Computed values

## MnAgO$_{4}$ (P2$_{1}$/c, No. 14), holes
r²SCAN+SOC results
remark: The undoped crystal's own electrons and holes change the coefficient by 10 μV/K or more up to 10¹⁸ per cm³ at 600 K and up to 10²⁰ at 900 K, and the second set's often at heavier doping and lower temperature too. Those values hang on the gap, and on giving electrons and holes the same relaxation time. r2SCAN usually makes a gap too narrow. HSE06 gives these bands a gap of 1.41 eV
Seebeck coefficient at 600 K and a carrier concentration of 1e+18 cm⁻³: 505 μV/K
Seebeck coefficient at 600 K and a carrier concentration of 1e+19 cm⁻³: 518 μV/K
Seebeck coefficient at 600 K and a carrier concentration of 1e+20 cm⁻³: 325 μV/K
Seebeck coefficient at 600 K and a carrier concentration of 1e+21 cm⁻³: 135 μV/K